AlZr4N3 (P63/mmc), (0001) surface, ending in Zr over N, Zr and N and, on the other side, ending in Al over Zr / DFT (r2SCAN) / surface energy averaged over both terminations: 2.23 J/m^2 / mean direction-averaged surface stress (tensile positive): 1.8 N/m
Rh$_3$Sn$_5$Tb$_2$ (Cmc2$_1$), (010) surface plane, terminated by a half-occupied layer of Tb over Sn / DFT (r2SCAN) / surface energy averaged over both terminations: 1.07 J/m^2 / mean direction-averaged surface stress (tensile positive): 0.8 N/m
NiSi2P3 (Imm2), (011) surface, ending in Ni over P and, on the other side, ending in P over Si / DFT (r2SCAN) / surface energy averaged over both terminations: 1.20 J/m^2 / mean direction-averaged surface stress (tensile positive): -0.9 N/m
Ga$_4$O$_9$Sr$_3$ (P$\bar{1}$), (010) surface plane, terminated by Sr over O and, on the other side, terminated by O over Ga / DFT (r2SCAN) / surface energy averaged over both terminations: 1.05 J/m^2 / energy of filled surface states above the top of the valence band: 0.43 eV / mean direction-averaged surface stress (tensile positive): -0.3 N/m
ordered Hg$_{0.5}$Zn$_{0.5}$Se (Pna2$_1$), (110) surface plane, terminated by Hg over Se and, on the other side, terminated by HgSe over HgSe / r2SCAN+rVV10 / surface energy averaged over both terminations: 0.36 J/m^2 / mean direction-averaged surface stress (tensile positive): 0.2 N/m
In$_2$O$_5$Zn$_2$ (R3m), (01$\bar{1}$14) surface plane, terminated by O over In, O and ZnO and, on the other side, terminated by ZnO over InO, ZnO and O / DFT (r2SCAN) / surface energy averaged over both terminations: 0.98 J/m^2 / mean direction-averaged surface stress (tensile positive): 1.9 N/m
BeP$_4$Si$_2$Zn (I$\bar{4}$), (001) surface plane, terminated by a half-occupied layer of P over ZnSi and, on the other side, terminated by a half-occupied layer of P over BeSi / DFT (r2SCAN) / surface energy averaged over both terminations: 1.38 J/m^2 / energy of filled surface states above the top of the valence band: 0.35 eV / empty surface state depth below E$_C$: 0.72 eV / mean direction-averaged surface stress (tensile positive): 1.4 N/m
AlPt$_2$SrTi (I$\bar{4}$m2), (103) surface plane, terminated by Ti over Pt and, on the other side, terminated by Al over Pt / DFT (r2SCAN) / surface energy averaged over both terminations: 1.22 J/m^2 / mean direction-averaged surface stress (tensile positive): 0.7 N/m
Co$_8$Pd (I4/mmm), (100) surface plane, terminated by Co over 2 Co and, on the other side, terminated by Co$_2$Pd over Co / DFT (r2SCAN) / surface energy averaged over both terminations: 2.42 J/m^2 / mean direction-averaged surface stress (tensile positive): 1.8 N/m
Ca$_4$Pd$_4$Si$_3$ (C2/c), (100) surface plane, terminated by CaSi over Pd and, on the other side, terminated by Ca over Pd / DFT (r2SCAN) / surface energy averaged over both terminations: 0.91 J/m^2 / mean direction-averaged surface stress (tensile positive): 1.0 N/m
SV$_3$ (I$\bar{4}$2m), (100) surface plane, terminated by V over 2 V and, on the other side, terminated by 2 V over V$_2$S$_2$ / DFT (r2SCAN) / surface energy averaged over both terminations: 2.36 J/m^2 / mean direction-averaged surface stress (tensile positive): 0.7 N/m
CsCl-type TlYb, (111) surface plane, terminated by Yb over Tl and, on the other side, terminated by Tl over Yb / DFT (r2SCAN) / surface energy averaged over both terminations: 0.88 J/m^2 / mean direction-averaged surface stress (tensile positive): 0.9 N/m
Ir$_4$Mn$_3$Ni (Pmmm), (001) surface plane, terminated by MnIr over MnIr and MnIr and, on the other side, terminated by NiIr over MnIr / DFT (r2SCAN) / surface energy averaged over both terminations: 2.83 J/m^2 / mean direction-averaged surface stress (tensile positive): 1.8 N/m
C15 Rh$_2$Y, (110) surface plane, terminated by Rh over YRh and, on the other side, terminated by YRh over Rh / DFT (r2SCAN) / surface energy averaged over both terminations: 2.01 J/m^2 / mean direction-averaged surface stress (tensile positive): 1.4 N/m
full-Heusler GeRu$_2$Ti, (100) surface plane, terminated by 2 Ru over TiGe and, on the other side, terminated by TiGe over 2 Ru / DFT (r2SCAN) / surface energy averaged over both terminations: 2.94 J/m^2 / mean direction-averaged surface stress (tensile positive): 3.7 N/m
Cu$_2$GaLaO$_7$Sr$_2$ (Ima2), (310) surface plane, terminated by Cu over Sr and, on the other side, terminated by Cu over Ga / DFT (r2SCAN) / surface energy averaged over both terminations: 1.19 J/m^2 / mean direction-averaged surface stress (tensile positive): -0.1 N/m
Ca$_3$NbO$_6$ (P2$_1$/c), (001) surface plane, terminated by a half-occupied layer of O over O and CaNb and, on the other side, terminated by a half-occupied layer of O over O and Ca / DFT (r2SCAN) / surface energy averaged over both terminations: 0.53 J/m^2 / mean direction-averaged surface stress (tensile positive): 0.7 N/m
ordered Ba$_{0.5}$Ca$_{0.5}$Sb$_2$ (Pm), (001) surface plane, terminated by a half-occupied layer of Ba over Sb / r2SCAN+rVV10 / surface energy averaged over both terminations: 0.76 J/m^2 / mean direction-averaged surface stress (tensile positive): 0.3 N/m
Ag$_2$S$_4$SnZn (I$\bar{4}$2m), (101) surface plane, terminated by a half-occupied layer of Zn over S / DFT (r2SCAN) / surface energy averaged over both terminations: 0.47 J/m^2 / energy of filled surface states above the top of the valence band: 0.13 eV / mean direction-averaged surface stress (tensile positive): -0.2 N/m
ordered Hg$_{0.8}$Zn$_{0.2}$Te (R3m), (10$\bar{1}$1) surface plane, terminated by a half-occupied layer of Hg over Te, Hg, Te, Hg, Te and Zn and, on the other side, terminated by a half-occupied layer of Hg over Te, Hg, Te and Zn / r2SCAN+rVV10 / surface energy averaged over both terminations: 0.38 J/m^2 / mean direction-averaged surface stress (tensile positive): 0.2 N/m
Ga$_2$Te$_3$ (Cc), (110) surface plane, terminated by Te over Te and Ga and, on the other side, terminated by Te over Ga / r2SCAN+rVV10 / surface energy averaged over both terminations: 0.52 J/m^2 / mean direction-averaged surface stress (tensile positive): 0.3 N/m
Ba3Au2In4 (C2/m), (100) surface, ending in 2 In over Ba and, on the other side, ending in Ba over Au / DFT (r2SCAN) / surface energy averaged over both terminations: 0.62 J/m^2 / mean direction-averaged surface stress (tensile positive): 0.0 N/m
C15 LuRh2 (Fd-3m), (111) surface, ending in Lu over Rh and, on the other side, ending in 3 Rh over Lu / DFT (r2SCAN) / surface energy averaged over both terminations: 2.18 J/m^2 / mean direction-averaged surface stress (tensile positive): 1.8 N/m
stannite CdCu$_2$SnTe$_4$, (110) surface plane, terminated by Cu$_2$Te$_2$ over CdSnTe$_2$ and, on the other side, terminated by CdSnTe$_2$ over Cu$_2$Te$_2$ / r2SCAN+rVV10 / surface energy averaged over both terminations: 0.50 J/m^2 / mean direction-averaged surface stress (tensile positive): 0.6 N/m